## C4 Nb2 Ru1 W1 (P3m1, trigonal)
r2SCAN+SOC results
unit cell volume (Z = 1): 86.46 Å³
volume per atom: 10.81 Å³

## Hf2SnC MAX phase (P63/mmc)
DFT-PBE results
unit cell volume: 140.3 Å³
number of formula units Z: 2

## Cd1 Se4 Zn3 (I-42m, tetragonal)
HSEsol results
unit cell volume (16 atoms): 378.0 Å³
volume per atom: 23.63 Å³

## Cu4 Fe1 S7 Si2 (C2, monoclinic)
DFT (r2SCAN) results
remark: not the ground state
unit cell volume (Z = 2): 493.9 Å³

## Al1 Mg1 Zr2 (P4/mmm, tetragonal)
EAM (force field) results
unit cell volume (Z = 1): 85.09 Å³

## Rb2FeF6 (I4/mmm)
hybrid DFT (HSE06) results
unit cell volume (Z = 2): 318.4 Å³

## Ag1 Ir4 Ta3 (P4/mmm, tetragonal)
SOGGA results
unit cell volume: 124.2 Å³
number of formula units Z: 1

## BaZnPF (P4/nmm)
DFT (r2SCAN) results
unit cell volume (8 atoms): 162.9 Å³

## As1 Cu2 Li1 S4 (I-42m, tetragonal)
DFT (r2SCAN) results
unit cell volume (16 atoms): 300.9 Å³

## Ba2 Pt3 (Cmce, orthorhombic)
DFT-PBEsol results
unit cell volume (Z = 4): 486.7 Å³

## Bi1 N1 Ni3 (Pm-3m, cubic)
r2SCAN+rVV10 results
unit cell volume (5 atoms): 61.30 Å³

## C2 Hf2 Nb1 Ti1 (Pm, monoclinic)
hybrid DFT (HSE06) results
unit cell volume (Z = 1): 90.03 Å³

## S1 Sb2 Se1 Te1 (R3m, rhombohedral)
MACE-MPA-0+D3(BJ) (machine-learned potential) results
unit cell volume (hexagonal axes): 399.3 Å³
number of atoms in the cell: 15
volume per atom: 26.62 Å³

## Li1 Pt2 (R-3m, rhombohedral)
DFT (r2SCAN) results
unit cell volume (hexagonal axes, Z = 3): 129.8 Å³

## Cd1 O3 Zn2 (Cmc21, orthorhombic)
DFT-PBEsol results
unit cell volume (24 atoms): 313.4 Å³
volume per atom: 13.06 Å³

## Ga1 Nb1 O3 (P-1, triclinic)
DFT (r2SCAN) results
unit cell volume (10 atoms): 136.7 Å³

## Ca1 F6 Ni1 Zn1 (P-31c, trigonal)
PBE+U results
unit cell volume: 239.8 Å³
number of atoms in the cell: 18

## Ga2 P1 Sb1 (P-4m2, tetragonal)
PET-OMat-S (machine-learned potential) results
unit cell volume: 101.0 Å³
number of atoms in the cell: 4
volume per atom: 25.24 Å³

## scheelite-type PWO
DFT-PBEsol results
unit cell volume (24 atoms): 351.0 Å³

## C1 Ga1 Zr2 (P63/mmc, hexagonal)
DFT (r2SCAN) results
unit cell volume (Z = 2): 136.1 Å³

## Mn3FeGe2 (Amm2)
DFT (r2SCAN) results
unit cell volume (12 atoms): 166.4 Å³
volume per atom: 13.87 Å³

## Cu2 Ge1 S2 Se1 (Cc, monoclinic)
DFT (LDA) results
unit cell volume: 452.4 Å³
number of formula units Z: 4

## Cu2GeO3 (Cm)
hybrid DFT (HSE06) results
unit cell volume: 263.5 Å³
number of formula units Z: 4
volume per atom: 10.98 Å³

## Sr5V3O13 (P63/m)
DFT (r2SCAN) results
unit cell volume (42 atoms): 652.3 Å³
volume per atom: 15.53 Å³

## Al1 In1 N3 Sc1 (P3m1, trigonal)
PET-MAD-S 1.6 (machine-learned potential) results
unit cell volume (12 atoms): 161.3 Å³

## In5GaN6 (Cm)
DFT-PBE results
unit cell volume (Z = 2): 376.8 Å³

## Cd2 Pd3 Si1 (R-3m, rhombohedral)
BEEF-vdW results
unit cell volume (hexagonal axes): 311.0 Å³
number of formula units Z: 3

## chalcostibite copper antimony disulfide (Pnma, orthorhombic)
r2SCAN0 results
unit cell volume: 336.5 Å³
number of atoms in the cell: 16

## CsRbSnI6 (F-43m)
DFT-PBEsol results
unit cell volume (Z = 4): 1525 Å³

## Sc2S3 (scandium(III) sulfide) (Pnma, orthorhombic)
vdW-DF3-opt2 results
unit cell volume (Z = 4): 360.6 Å³

## Al2 As1 P1 (R-3m, rhombohedral)
revPBE results
unit cell volume (hexagonal axes): 212.8 Å³
number of formula units Z: 3

## Br4 Ce6 Cl2 Ge3 (C2/m, monoclinic)
r2SCAN+D3(BJ) results
unit cell volume (Z = 2): 913.4 Å³